First-principles data

| Formula | Space group | Functional | Result |
|---|---|---|---|
| Co2Pt3 | R-3m | PBEsol | unit-cell volume (hexagonal axes) 201.9 Å³; number of formula units Z 3 |
| NiFe3O6 | Pc | r2SCAN+U | unit cell volume (20 atoms) 198.2 Å³ |